Calculations on Ba2UO4 (Pbam) with r²SCAN+U yield a minimum uranium–oxygen bond distance d_min of 2.18 Å and a minimum barium–oxygen bond distance d_min of 2.66 Å.
Calculations on IrVI6 (P-31m) with r²SCAN+U+rVV10 yield a minimum iridium–iodine bond distance d_min of 2.69 Å and a minimum vanadium–iodine bond distance d_min of 2.76 Å.
With r²SCAN, we obtain for Cr3PdN (P-4m2) a minimum chromium–nitrogen bond distance d_min of 1.97 Å and a minimum chromium–palladium bond distance d_min of 2.75 Å.
With r²SCAN, we obtain for Ti2Au8Al (Immm) a minimum gold–aluminum bond distance d_min of 2.54 Å, a nearest-neighbour spacing d(Au–Au) of 2.78 Å and a minimum titanium–gold bond distance d_min of 2.78 Å.